{"formula": "La4N5Zr", "sg": "C2/m", "xc": "r2SCAN meta-GGA", "net magnetisation per formula unit [μB]": 0.00}